[r²SCAN+U, scaled to measurement] orthorhombic Mg2CdS3 (Cmc21): Mn²⁺ emission energy (r2SCAN+U) = 2.33 eV